Computed values

Crystal	Space group	Functional	Remark	Result
In2SnTe4S	P1	r²SCAN	doubtful: it relaxed to a cell whose proportions differ from the given one's by over 8%	unit cell volume 316.9 Å³; number of atoms in the cell 8
trigonal YSrRbCl6	P-31c	r2SCAN+rVV10	-	unit cell volume 605.9 Å³; number of formula units Z 2; volume per atom 33.66 Å³
InAl5As5Sb	Cm	PET-OMat-S (machine-learned potential)	-	unit cell volume 612.7 Å³; number of atoms in the cell 24
hexagonal AlGaInN3	P63mc	GGA-PBEsol	-	unit cell volume (Z = 2) 148.5 Å³; volume per atom 12.38 Å³